DFT results

SbP4O12 (P-1, triclinic) by DFT-r2SCAN → K/G 2.13, compressional wave velocity 4.20 km s⁻¹, vt 2.26 km s⁻¹, average sound speed v_avg 2.52 km s⁻¹, TD 314 K, glass limit of κ_lat 0.85 W/(m·K)
Sr6RhPd (Amm2, orthorhombic) by r²SCAN+rVV10 (remark: metallic, and in good metals electrons carry most of the heat) → K/G 1.80, compressional wave velocity 2.98 km s⁻¹, vt 1.68 km s⁻¹, average sound speed v_avg 1.87 km s⁻¹, TD 166 K, glass limit of κ_lat 0.31 W/(m·K)
Sc6CuGa5 (Cmmm, orthorhombic) by DFT-r2SCAN (remark: metallic, and in good metals electrons carry most of the heat) → K/G 2.02, compressional wave velocity 5.29 km s⁻¹, vt 2.89 km s⁻¹, average sound speed v_avg 3.22 km s⁻¹, TD 363 K, glass limit of κ_lat 0.88 W/(m·K)
Sc2TiAl9 (P4/mmm, tetragonal) by DFT-r2SCAN (remark: metallic, and in good metals electrons carry most of the heat) → K/G 1.29, compressional wave velocity 8.01 km s⁻¹, vt 4.95 km s⁻¹, average sound speed v_avg 5.46 km s⁻¹, TD 639 K, glass limit of κ_lat 1.5 W/(m·K)
Mg2PtAl (P63/mmc, hexagonal) by DFT-r2SCAN (remark: metallic, and in good metals electrons carry most of the heat) → K/G 1.72, compressional wave velocity 5.21 km s⁻¹, vt 2.98 km s⁻¹, average sound speed v_avg 3.31 km s⁻¹, TD 378 K, glass limit of κ_lat 0.91 W/(m·K)
Ta6NbRu (I4/mmm) by DFT-r2SCAN (remark: metallic, and in good metals electrons carry most of the heat) → K/G 2.98, compressional wave velocity 4.52 km s⁻¹, vt 2.18 km s⁻¹, average sound speed v_avg 2.45 km s⁻¹, TD 282 K, glass limit of κ_lat 0.74 W/(m·K)
K2LiAlP2 (Ibam, orthorhombic) by DFT-r2SCAN → K/G 1.49, compressional wave velocity 5.32 km s⁻¹, vt 3.17 km s⁻¹, average sound speed v_avg 3.51 km s⁻¹, TD 367 K, glass limit of κ_lat 0.80 W/(m·K)
Tb2Te3 (Fddd) by r²SCAN+rVV10 → K/G 1.53, compressional wave velocity 3.17 km s⁻¹, vt 1.87 km s⁻¹, average sound speed v_avg 2.07 km s⁻¹, TD 189 K, glass limit of κ_lat 0.36 W/(m·K)
Lu3Os (Pnma, orthorhombic) by DFT-r2SCAN (remark: metallic, and in good metals electrons carry most of the heat) → K/G 2.12, compressional wave velocity 3.24 km s⁻¹, vt 1.74 km s⁻¹, average sound speed v_avg 1.94 km s⁻¹, TD 200 K, glass limit of κ_lat 0.45 W/(m·K)
Mg2Rh5BeB2 (P4/mbm, tetragonal) by DFT-r2SCAN (remark: metallic, and in good metals electrons carry most of the heat) → K/G 2.05, compressional wave velocity 6.33 km s⁻¹, vt 3.44 km s⁻¹, average sound speed v_avg 3.84 km s⁻¹, TD 499 K, glass limit of κ_lat 1.4 W/(m·K)
CoPd4Pt5 (P4/mmm, tetragonal) by DFT-r2SCAN (remark: metallic, and in good metals electrons carry most of the heat) → K/G 3.19, compressional wave velocity 4.40 km s⁻¹, vt 2.07 km s⁻¹, average sound speed v_avg 2.33 km s⁻¹, TD 283 K, glass limit of κ_lat 0.79 W/(m·K)
C11H9N3O4 (P21/m) by r²SCAN+rVV10 → K/G 2.58, compressional wave velocity 4.73 km s⁻¹, vt 2.39 km s⁻¹, average sound speed v_avg 2.68 km s⁻¹, TD 380 K, glass limit of κ_lat 1.2 W/(m·K)
PtCuAg2 (R3m, rhombohedral) by DFT-r2SCAN (remark: metallic, and in good metals electrons carry most of the heat) → K/G 3.06, compressional wave velocity 4.09 km s⁻¹, vt 1.95 km s⁻¹, average sound speed v_avg 2.19 km s⁻¹, TD 263 K, glass limit of κ_lat 0.72 W/(m·K)
BaSrNiWO6 (F-43m, cubic) by r²SCAN+U → K/G 1.86, compressional wave velocity 5.93 km s⁻¹, vt 3.32 km s⁻¹, average sound speed v_avg 3.70 km s⁻¹, TD 471 K, glass limit of κ_lat 1.3 W/(m·K)
Ba2CuSn3 (Fmmm, orthorhombic) by DFT-r2SCAN (remark: metallic, and in good metals electrons carry most of the heat) → K/G 1.46, compressional wave velocity 3.69 km s⁻¹, vt 2.21 km s⁻¹, average sound speed v_avg 2.44 km s⁻¹, TD 227 K, glass limit of κ_lat 0.44 W/(m·K)
Y2PtSi3 (Fmmm) by DFT-r2SCAN (remark: metallic, and in good metals electrons carry most of the heat) → K/G 1.58, compressional wave velocity 5.77 km s⁻¹, vt 3.38 km s⁻¹, average sound speed v_avg 3.75 km s⁻¹, TD 415 K, glass limit of κ_lat 0.96 W/(m·K)
Pt6AgIn8 (R-3, rhombohedral) by DFT-r2SCAN (remark: metallic, and in good metals electrons carry most of the heat) → K/G 3.00, compressional wave velocity 3.84 km s⁻¹, vt 1.85 km s⁻¹, average sound speed v_avg 2.08 km s⁻¹, TD 228 K, glass limit of κ_lat 0.57 W/(m·K)
Ca6AuIn5 (Cmmm, orthorhombic) by DFT-r2SCAN (remark: metallic, and in good metals electrons carry most of the heat) → K/G 1.99, compressional wave velocity 3.62 km s⁻¹, vt 1.99 km s⁻¹, average sound speed v_avg 2.22 km s⁻¹, TD 219 K, glass limit of κ_lat 0.46 W/(m·K)
gamma-In2Se3 by r²SCAN+rVV10 → K/G 2.02, compressional wave velocity 2.94 km s⁻¹, vt 1.60 km s⁻¹, average sound speed v_avg 1.79 km s⁻¹, TD 174 K, glass limit of κ_lat 0.36 W/(m·K)
FePt5Sb (P4/mmm, tetragonal) by DFT-r2SCAN (remark: metallic, and in good metals electrons carry most of the heat) → K/G 2.75, compressional wave velocity 4.28 km s⁻¹, vt 2.12 km s⁻¹, average sound speed v_avg 2.37 km s⁻¹, TD 277 K, glass limit of κ_lat 0.72 W/(m·K)
Ca2Ni6As5 (I4/mmm) by DFT-r2SCAN (remark: metallic, and in good metals electrons carry most of the heat) → K/G 2.33, compressional wave velocity 4.99 km s⁻¹, vt 2.61 km s⁻¹, average sound speed v_avg 2.91 km s⁻¹, TD 348 K, glass limit of κ_lat 0.91 W/(m·K)
GeO2 (I4/m, tetragonal) by DFT-r2SCAN → K/G 2.41, compressional wave velocity 6.72 km s⁻¹, vt 3.48 km s⁻¹, average sound speed v_avg 3.89 km s⁻¹, TD 515 K, glass limit of κ_lat 1.5 W/(m·K) [lab value: GeO2 (amorphous): longitudinal speed of sound = 3.61 km/s (290 K), transverse speed of sound = 2.21 km/s (290 K), Debye temperature = 309 K (low-temperature limit)]
C18H32N8O2 (P-1, triclinic) by r²SCAN+rVV10 → K/G 2.32, compressional wave velocity 4.16 km s⁻¹, vt 2.18 km s⁻¹, average sound speed v_avg 2.44 km s⁻¹, TD 358 K, glass limit of κ_lat 1.2 W/(m·K)
diamond (C) by DFT-r2SCAN → K/G 0.82, compressional wave velocity 18.3 km s⁻¹, vt 12.5 km s⁻¹, average sound speed v_avg 13.6 km s⁻¹, TD 2271 K, glass limit of κ_lat 7.6 W/(m·K) [lab value: longitudinal speed of sound = 18000 m/s (diamond, average value), transverse speed of sound = 12.31 km/s (cubic, 298 K, quasi-isotropic), Debye temperature = 2230 K (diamond, low-temperature value)]
La2Rh4Sn3Bi (P-4m2, tetragonal) by DFT-r2SCAN (remark: metallic, and in good metals electrons carry most of the heat) → K/G 4.51, compressional wave velocity 4.00 km s⁻¹, vt 1.65 km s⁻¹, average sound speed v_avg 1.87 km s⁻¹, TD 198 K, glass limit of κ_lat 0.51 W/(m·K)
Ba3Au4Zn2 (C2/m, monoclinic) by DFT-r2SCAN (remark: metallic, and in good metals electrons carry most of the heat) → K/G 3.25, compressional wave velocity 2.70 km s⁻¹, vt 1.26 km s⁻¹, average sound speed v_avg 1.42 km s⁻¹, TD 139 K, glass limit of κ_lat 0.31 W/(m·K)
La3TiIn12 (P4/mmm, tetragonal) by DFT-r2SCAN (remark: metallic, and in good metals electrons carry most of the heat) → K/G 2.00, compressional wave velocity 3.52 km s⁻¹, vt 1.93 km s⁻¹, average sound speed v_avg 2.15 km s⁻¹, TD 217 K, glass limit of κ_lat 0.47 W/(m·K)
BaGd2CoO5 (Immm, orthorhombic) by r²SCAN+U → K/G 2.11, compressional wave velocity 5.41 km s⁻¹, vt 2.92 km s⁻¹, average sound speed v_avg 3.26 km s⁻¹, TD 400 K, glass limit of κ_lat 1.1 W/(m·K)
huntite-type LaFe3(BO3)4 by r²SCAN+U → K/G 3.23, compressional wave velocity 7.51 km s⁻¹, vt 3.52 km s⁻¹, average sound speed v_avg 3.96 km s⁻¹, TD 542 K, glass limit of κ_lat 1.7 W/(m·K)
Nb2RhPd (P4/mmm, tetragonal) by DFT-r2SCAN (remark: metallic, and in good metals electrons carry most of the heat) → K/G 2.81, compressional wave velocity 5.58 km s⁻¹, vt 2.74 km s⁻¹, average sound speed v_avg 3.07 km s⁻¹, TD 364 K, glass limit of κ_lat 0.97 W/(m·K)
RhIrGaAl (F-43m) by DFT-r2SCAN (remark: metallic, and in good metals electrons carry most of the heat) → K/G 2.71, compressional wave velocity 5.37 km s⁻¹, vt 2.67 km s⁻¹, average sound speed v_avg 3.00 km s⁻¹, TD 375 K, glass limit of κ_lat 1.1 W/(m·K)
Ho2CoGe2 (C2/m, monoclinic) by DFT-r2SCAN (remark: metallic, and in good metals electrons carry most of the heat) → K/G 1.58, compressional wave velocity 4.46 km s⁻¹, vt 2.61 km s⁻¹, average sound speed v_avg 2.89 km s⁻¹, TD 321 K, glass limit of κ_lat 0.75 W/(m·K)